Computed values

When Cd₃₀SnSe₂₁S₁₁ (No. 8) is calculated with hybrid DFT (HSE06), the computed minimum direct band gap is 1.42 eV.

When Co₂PdTa₄S₁₂ (No. 12) is calculated with r²SCAN+rVV10, the Fermi-level DOS projected onto Co 3d orbitals (per eV per Co atom) is 0.043, the Fermi-level DOS projected onto Pd 4d orbitals (per eV per Pd atom) is 0.004, the Fermi-level DOS projected onto Ta 5d orbitals (per eV per Ta atom) is 0.048 and the Fermi-level DOS projected onto S 3p orbitals (per eV per S atom) is 0.022.